AgSbS (Pnma) by r2SCAN -> total magnetic moment per atom 0.00 μ_B/atom
Fe7Co (Pmmm), in the Fe7Pt lattice by PBEsol -> total magnetic moment per atom 2.33 μ_B/atom
Hf7Cu10 (Cmce) by r2SCAN -> total magnetic moment per atom 0.00 μ_B/atom
K4PuO4 (P-1) by r²SCAN+rVV10 -> total magnetic moment per atom 0.00 μ_B/atom